Computed values

NaCa3SbO6 (R-3c) / r2SCAN / ⟨V_Bader⟩(Na): 7.6 Å³ / ⟨V_Bader⟩(Ca): 12.1 Å³ / ⟨V_Bader⟩(Sb): 8.7 Å³ / ⟨V_Bader⟩(O): 15.0 Å³
monoclinic KBiGeS3 (No. 11) / r2SCAN+rVV10 / ⟨V_Bader⟩(K): 21.3 Å³ / ⟨V_Bader⟩(Bi): 21.6 Å³ / ⟨V_Bader⟩(Ge): 17.7 Å³ / ⟨V_Bader⟩(S): 32.0 Å³
monoclinic TlCa2ScBr8 (No. 10) / r2SCAN+rVV10 / ⟨V_Bader⟩(Tl): 30.5 Å³ / ⟨V_Bader⟩(Ca): 14.3 Å³ / ⟨V_Bader⟩(Sc): 10.6 Å³ / ⟨V_Bader⟩(Br): 39.5 Å³
triclinic XeTe4O4F20 (No. 2) / r2SCAN+rVV10 / ⟨V_Bader⟩(Xe): 19.6 Å³ / ⟨V_Bader⟩(Te): 7.8 Å³ / ⟨V_Bader⟩(O): 14.5 Å³ / ⟨V_Bader⟩(F): 15.3 Å³
tetragonal Sr2Cu4Zn3Ga (No. 115) / r2SCAN / ⟨V_Bader⟩(Sr): 18.6 Å³ / ⟨V_Bader⟩(Cu): 18.7 Å³ / ⟨V_Bader⟩(Zn): 18.3 Å³ / ⟨V_Bader⟩(Ga): 19.9 Å³
NaPmS2 (R-3m) / r2SCAN / ⟨V_Bader⟩(Na): 9.5 Å³ / ⟨V_Bader⟩(Pm): 18.3 Å³ / ⟨V_Bader⟩(S): 34.2 Å³
Sr3BiS4 (I4/mmm) / r2SCAN+rVV10 / ⟨V_Bader⟩(Sr): 18.8 Å³ / ⟨V_Bader⟩(Bi): 27.6 Å³ / ⟨V_Bader⟩(S): 32.8 Å³
trigonal Pm6ZnSi2S14 (No. 143) / r2SCAN / ⟨V_Bader⟩(Pm): 18.1 Å³ / ⟨V_Bader⟩(Zn): 11.3 Å³ / ⟨V_Bader⟩(Si): 5.3 Å³ / ⟨V_Bader⟩(S): 26.8 Å³